{"compound": "hafnium cobalt aluminum germanide Hf₃CoAl₃Ge₂", "space_group": "P6̄2m", "method": "r²SCAN", "stiffness coefficient c11 [GPa]": 213, "stiffness coefficient c12 [GPa]": 104, "stiffness coefficient c13 [GPa]": 88.0, "stiffness coefficient c33 [GPa]": 241, "stiffness coefficient c44 [GPa]": 108}
{"compound": "ordered Ta₁.₅Nb₀.₅S₃", "space_group": "P6₃22", "method": "HSE", "calculated Eg (direct) [eV]": 0.65}
{"compound": "Rh-Ir-Al compound Rh₃Ir₂Al₅", "space_group": "R3̄m", "method": "r²SCAN", "shear modulus [GPa]": 116, "elastic modulus (E) [GPa]": 297}
{"compound": "Y2NiB4O10", "space_group": "P21/c", "method": "r2SCAN+U", "depth of the other spin channel's band edge below the valence band maximum [eV]": 0.40, "onset of opposite-spin states above the bottom of the conduction band [eV]": 1.39}
{"compound": "Ca-Ag-Ga compound CaAg₃Ga₂", "space_group": "Cmmm", "system": "+1% biaxial strain in the (001) plane", "method": "HSE", "lowest optical phonon frequency at Γ (imaginary shown as negative) [1/cm]": 50.14}
{"compound": "VCr3", "space_group": "Cmcm", "method": "r²SCAN", "L*": 80, "colour parameter a*": 1, "CIE b*": 1, "metric chroma C*ab": 1}
{"compound": "NbVMo", "space_group": "P3m1", "method": "DFT-LDA", "density of electronic states g(E) within roughly 0.2 eV on either side of the Fermi level [states/eV per atom]": 1.032, "mean carrier speed at the Fermi energy [10⁵ m/s]": 4.109}
{"compound": "cesium potassium arsenide CsKAs", "space_group": "P6₃/mmc", "method": "DD-RSH-CAM with spin-orbit coupling", "calculated Eg [eV]": 0.89}
{"compound": "C₆CaN₆O₆Ra₂", "space_group": "R3̄", "method": "r2SCAN shifted to the HSE06 gap", "RI (long-wavelength limit)": 1.82, "high-frequency dielectric constant": 3.32, "refractive index at 589 nm": 1.85, "static electronic birefringence": 0.303, "double refraction for 589 nm light": 0.328, "Abbe's number": 38}
{"compound": "Ag₂BaS₂SiTe₂", "space_group": "Fmm2", "method": "r2SCAN+rVV10", "formation energy relative to the convex hull [meV atom⁻¹]": 82, "cohesion energy [eV atom⁻¹]": 3.88, "volumetric mass density [g/cm3]": 5.40, "formation energy with SOC [eV atom⁻¹]": -0.807}
{"compound": "CrKNO₉U", "space_group": "P2₁/c", "method": "r2SCAN shifted to the HSE06 gap", "RI (long-wavelength limit)": 1.84, "high-frequency dielectric constant": 3.40, "refractive index at 589 nm": 1.90, "static electronic birefringence": 0.029, "double refraction for 589 nm light": 0.046, "Abbe's number": 19}
{"compound": "O₄SeTe", "space_group": "Cc", "system": "substitutional antimony impurity at the tellurium site (Sb_{Te}), in the growth that favours it most", "method": "r2SCAN with HSE06 band edges", "remark": "further charges may be stable", "formation energy (charge +1, Fermi level at VBM) [eV]": -0.44, "formation energy (charge -1, Fermi level at VBM) [eV]": 2.39}
{"compound": "CaFeIrP2", "space_group": "I-4m2", "method": "r2SCAN + SOC", "magnetocrystalline anisotropy constant [MJ/m³]": 2.12, "magnetocrystalline energy [meV per magnetic atom]": 1.0}
{"compound": "Zr15VO32", "space_group": "P1", "method": "r2SCAN+U", "shear modulus [GPa]": 87, "elastic modulus (E) [GPa]": 228}
{"compound": "ordered Al₀.₂In₀.₈Sb₀.₆As₀.₄", "space_group": "R3m", "method": "HSE", "calculated Eg [eV]": 0.00}
{"compound": "D03-ordered triiron aluminide", "system": "+2% biaxial strain in the (001) plane, other dimensions held", "method": "PBEsol+DMFT", "maximum dynamically screened moment of a d shell in the paramagnetic state [μB]": 2.343, "highest instantaneous on-site magnetic moment of the d electrons [μB]": 2.630}
{"compound": "rubidium thallium molybdenum bromide RbTl₂MoBr₈", "space_group": "P2/m", "method": "r2SCAN+U+rVV10", "average volume per atom [Å³ per atom]": 32.8}
{"compound": "vanadium carbide V₃C", "space_group": "Cmcm", "method": "r²SCAN", "shear modulus [GPa]": 144, "elastic modulus (E) [GPa]": 364}
{"compound": "yttrium oxyorthogermanate (Y₂GeO₅)", "space_group": "Pnma", "system": "positive charge carriers (holes)", "method": "r2SCAN + SOC", "Seebeck coefficient at 300 K and a carrier concentration of 1e+18 cm⁻³ [μV K⁻¹]": 762, "Seebeck coefficient at 300 K and a carrier concentration of 1e+19 cm⁻³ [μV K⁻¹]": 564, "Seebeck coefficient at 300 K and a carrier concentration of 1e+20 cm⁻³ [μV K⁻¹]": 366, "Seebeck coefficient at 300 K and a carrier concentration of 1e+21 cm⁻³ [μV K⁻¹]": 166}
{"compound": "ordered GeSe₀.₇₅S₀.₂₅", "space_group": "Pmn2₁", "system": "positive charge carriers (holes)", "method": "HSE06 + SOC", "Seebeck coefficient at 600 K and a carrier concentration of 1e+18 cm⁻³ [μV K⁻¹]": 628, "Seebeck coefficient at 600 K and a carrier concentration of 1e+19 cm⁻³ [μV K⁻¹]": 431, "Seebeck coefficient at 600 K and a carrier concentration of 1e+20 cm⁻³ [μV K⁻¹]": 240, "Seebeck coefficient at 600 K and a carrier concentration of 1e+21 cm⁻³ [μV K⁻¹]": 97}
{"compound": "HfCl4", "space_group": "C2/c", "method": "r2SCAN+rVV10 shifted to the HSE06 gap", "refractive index at 589 nm nearly normal to the ab plane": 1.87, "n (E ∥ b, λ = 589 nm)": 1.90, "RI at 589 nm (vibration direction 6° from a)": 1.96}
{"compound": "C12H12BIN2O3", "space_group": "P-1", "method": "r2SCAN+rVV10", "calculated SOC-corrected minimum direct gap [eV]": 2.81}
{"compound": "ordered Cd₀.₅Zn₀.₅Se", "space_group": "P3m1", "system": "selenium on the cadmium site (Se_{Cd})", "method": "r2SCAN+rVV10 with HSE06 band edges", "remark": "further charges may be stable", "(2+/1+) double donor level above the valence band [eV]": 0.21, "(2+/1+) double donor level below the conduction band [eV]": 1.55, "(1+/0) donor level above the valence band [eV]": 0.53, "(1+/0) donor level below the conduction band [eV]": 1.23, "(0/2−) transition level above the valence band [eV]": 1.35, "(0/2−) transition level below the conduction band [eV]": 0.41}
{"compound": "chromic oxide (Cr₂O₃)", "space_group": "R3̄c", "system": "(011̄2)-oriented surface, outermost layer O, subsurface Cr", "method": "r2SCAN+U", "occupied surface-state energy referenced to the valence band top [eV]": 0.40, "unoccupied surface-state depth (Ec − Ess) [eV]": 0.61, "azimuthally averaged tensile surface stress [N/m]": 0.3}
{"compound": "CrKP₂S₇", "space_group": "C2", "system": "at 300 K", "method": "r²SCAN", "frequency ω at which the normalized cumulative κL of 100 nm grains reaches 50% [1/cm]": 67, "frequency ω at which the normalized cumulative κL of 100 nm grains reaches 90% [1/cm]": 262}
{"compound": "WSe₂(0001) covered by SrCO₃(001)", "method": "r2SCAN+rVV10", "work of interfacial separation [J/m²]": 0.315, "shortest film–substrate distance [angstrom]": 3.11, "interface dipole [eV]": -0.309}
{"compound": "CFN₂Y", "space_group": "P2₁/m", "method": "r²SCAN", "root mean square displacement (RMSD) of Y along the crystallographic a axis at 298 K [angstrom]": 0.071, "RMS atomic displacement (Y, b axis, 298 K) [angstrom]": 0.063, "rms displacement of Y along c at 298 K [angstrom]": 0.075, "root mean square displacement (RMSD) of C along the crystallographic a axis at 298 K [angstrom]": 0.067, "RMS atomic displacement (C, b axis, 298 K) [angstrom]": 0.082, "rms displacement of C along c at 298 K [angstrom]": 0.084}
{"compound": "YHfPt6", "space_group": "P4/mmm", "method": "r²SCAN", "bulk elastic modulus [GPa]": 214}
{"compound": "HfAu4", "space_group": "I4/m", "method": "DFT-LDA", "lowest optical phonon frequency at Γ (imaginary shown as negative) [1/cm]": 93.67}
{"compound": "Ta-Nb-V compound Ta₄Nb₅V", "space_group": "P4/mmm", "method": "r²SCAN", "shear modulus [GPa]": 44.5, "elastic modulus (E) [GPa]": 123, "Poisson ratio (ν)": 0.38, "volumetric mass density [g/cm3]": 11.6, "incompressibility K [GPa]": 175, "universal anisotropic index": 0.15}
{"compound": "Ge₂PbSi", "space_group": "Pmm2", "method": "PET-OMat-S (machine-learned potential)", "remark": "metallic, and in good metals electrons carry most of the heat; the lattice part leaves out scattering by electrons, so may be too high", "lowest optical phonon frequency at Γ (imaginary shown as negative) [1/cm]": 53.28, "Tr(κL)/3 at 300 K [W/mK]": 15.89, "Tr(κL)/3 at 300 K with zero isotopic mass variance [W/mK]": 16.62}
{"compound": "ordered Zr₀.₇₅Ti₀.₂₅Sb₀.₅As₀.₅", "space_group": "P3m1", "system": "substitutional yttrium impurity at the zirconium site (Y_{Zr}) (site 2 of 3), 1 in 12", "method": "HSE", "substitutional energy [eV]": -0.42}